Calculated properties

compound  symmetry  case  theory  theoretical tensile strength [GPa]  strain at ultimate tensile strength (UTS) [%]
1T-Nb2CS2  P-3m1  along: 0 0 1  r2SCAN+rVV10  1.9  8